SnIn$_2$Pt$_9$ in P4/mmm, no. 123 by r2SCAN → density of states at the Fermi level with spin-orbit coupling 0.47 per eV per atom
Ni$_3$Hf$_7$ in P6$_3$mc, no. 186 by r2SCAN → density of states at the Fermi level with spin-orbit coupling 0.96 per eV per atom, atomization energy per atom with SOC 5.87 eV per atom
RhSc$_6$Te$_2$ in P-62m, no. 189 by r2SCAN → density of states at the Fermi level with spin-orbit coupling 0.91 per eV per atom
MgRh14Ir in P4/mmm by r2SCAN → density of states at the Fermi level with spin-orbit coupling 1.05 per eV per atom, atomization energy per atom with SOC 5.18 eV per atom
SnAuNi in F-43m, no. 216 by r2SCAN → density of states at the Fermi level with spin-orbit coupling 0.51 per eV per atom
PtHoGe$_2$ in Immm, no. 71 by r2SCAN → density of states at the Fermi level with spin-orbit coupling 0.26 per eV per atom
anyuiite (Pb$_2$Au) by r2SCAN → density of states at the Fermi level with spin-orbit coupling 0.35 per eV per atom
Ti4AuAlC2 in P-6m2 by r2SCAN → density of states at the Fermi level with spin-orbit coupling 0.68 per eV per atom
IrPtTe$_4$ in P2/m, no. 10 by r2SCAN+rVV10 → density of states at the Fermi level with spin-orbit coupling 0.24 per eV per atom
IrCa$_2$C$_2$ in P-3m1, no. 164 by r2SCAN → density of states at the Fermi level with spin-orbit coupling 0.43 per eV per atom, atomization energy per atom with SOC 5.51 eV per atom
Sc5HfGa3 in P63/mcm by r2SCAN → density of states at the Fermi level with spin-orbit coupling 0.78 per eV per atom
A15 HgTi$_3$ in Pm-3n, no. 223 by r2SCAN → density of states at the Fermi level with spin-orbit coupling 0.83 per eV per atom